{"formula": "Ta2AuLi", "sg": "Pmmm", "xc": "WC", "cell volume V (Z = 1) [Å³]": 65.19, "volume per atom [Å³]": 16.30}
{"formula": "Au2PbBi", "sg": "Amm2", "xc": "r2SCAN", "cell volume V [Å³]": 194.5, "number of atoms in the cell": 8}
{"formula": "Hf2TaMo3", "sg": "P4mm", "xc": "PBEsol", "cell volume V (6 atoms) [Å³]": 104.1}
{"formula": "GaAlO3", "sg": "Cm", "xc": "MACE-MPA-0 (machine-learned potential)", "cell volume V [Å³]": 205.7, "number of formula units Z": 4, "volume per atom [Å³]": 10.29}
{"formula": "ThHg3", "sg": "P63/mmc", "xc": "PBEsol", "cell volume V [Å³]": 191.7, "number of atoms in the cell": 8, "volume per atom [Å³]": 23.96}
{"formula": "In2(TeO3)3", "sg": "P63/m", "xc": "PBEsol", "cell volume V (28 atoms) [Å³]": 646.2}
{"formula": "Li2ScBiTe4", "sg": "P2/m", "xc": "r2SCAN", "cell volume V [Å³]": 226.0, "number of formula units Z": 1}
{"formula": "Ba2NaAuO4", "sg": "P4/mmm", "xc": "PBEsol", "cell volume V [Å³]": 131.0, "number of atoms in the cell": 8}
{"formula": "NbMo2S3Se3", "sg": "P3m1", "xc": "rev-vdW-DF2", "cell volume V (Z = 1) [Å³]": 175.1}
{"formula": "AlIn2N3", "sg": "Imm2", "xc": "PET-OMAD-S (machine-learned potential)", "cell volume V (12 atoms) [Å³]": 163.6}
{"formula": "RhTe6Cl3", "sg": "R-3c", "xc": "r²SCAN+rVV10", "cell volume V (hexagonal axes) [Å³]": 1741, "number of atoms in the cell": 60}
{"formula": "NaCa3N", "sg": "P3m1", "xc": "r2SCAN", "cell volume V (5 atoms) [Å³]": 149.4, "volume per atom [Å³]": 29.88}
{"formula": "Hf2TcCo", "sg": "Fm-3m", "xc": "r2SCAN", "cell volume V [Å³]": 263.8, "number of atoms in the cell": 16}
{"formula": "hcp Cd", "sg": "P63/mmc", "xc": "PBEsol", "cell volume V [Å³]": 41.78, "number of atoms in the cell": 2}
{"formula": "Zr5MnSb2", "sg": "I4/mcm", "xc": "SevenNet-0 (machine-learned potential)", "cell volume V (32 atoms) [Å³]": 683.1}
{"formula": "SrSiN2", "sg": "C2/c", "xc": "r2SCAN", "cell volume V [Å³]": 825.6, "number of formula units Z": 16}
{"formula": "AcRhC2", "sg": "P41", "xc": "r2SCAN", "cell volume V (Z = 4) [Å³]": 258.7}
{"formula": "HfV3Ga2N2", "sg": "P3m1", "xc": "r2SCAN", "cell volume V [Å³]": 101.2, "number of formula units Z": 1, "volume per atom [Å³]": 12.65}
{"formula": "Nb6MnRu5", "sg": "Immm", "xc": "r2SCAN", "cell volume V [Å³]": 375.4, "number of atoms in the cell": 24}
{"formula": "YAsO2F2", "sg": "P-4m2", "xc": "PBEsol", "cell volume V (6 atoms) [Å³]": 74.59}
{"formula": "ordered Sr0.5Ca0.5W0.5Mo0.5O4", "sg": "I-4", "xc": "HSE06", "cell volume V (24 atoms) [Å³]": 335.4, "volume per atom [Å³]": 13.97}
{"formula": "brucite (magnesium hydroxide)", "xc": "rev-vdW-DF2", "cell volume V [Å³]": 40.65, "number of atoms in the cell": 5}
{"formula": "Li2SiSe3", "sg": "Cmc21", "xc": "r2SCAN", "cell volume V [Å³]": 555.7, "number of atoms in the cell": 24}
{"formula": "SnVO4", "sg": "C2/c", "xc": "r2SCAN", "cell volume V [Å³]": 753.1, "number of atoms in the cell": 48}
{"formula": "MnScInTe3", "sg": "Pnma", "xc": "r²SCAN+rVV10", "cell volume V (24 atoms) [Å³]": 719.8}
{"formula": "CaGe", "sg": "Cmcm", "xc": "OFR2", "cell volume V [Å³]": 192.0, "number of atoms in the cell": 8, "volume per atom [Å³]": 24.00}
{"formula": "AgCo5S8", "sg": "F-43m", "xc": "r2SCAN", "cell volume V (56 atoms) [Å³]": 879.8}
{"formula": "yttrium oxycyanamide", "sg": "P-3m1", "xc": "r2SCAN", "cell volume V [Å³]": 97.37, "number of formula units Z": 1}
{"formula": "Ti5Pd", "sg": "Cmmm", "xc": "PBEsol", "cell volume V [Å³]": 191.6, "number of formula units Z": 2, "volume per atom [Å³]": 15.96}
{"formula": "strontium peroxide", "sg": "I4/mmm", "xc": "HSE06", "cell volume V [Å³]": 83.88, "number of atoms in the cell": 6, "volume per atom [Å³]": 13.98}
{"formula": "InBiTa2O8", "sg": "I-4", "xc": "CHGNet 0.3.0+D3(BJ) (machine-learned potential)", "cell volume V [Å³]": 299.6, "number of atoms in the cell": 24}
{"formula": "GeSi2C2Sn", "sg": "Cm", "xc": "PET-OMat-S (machine-learned potential)", "cell volume V [Å³]": 184.7, "number of formula units Z": 2, "volume per atom [Å³]": 15.39}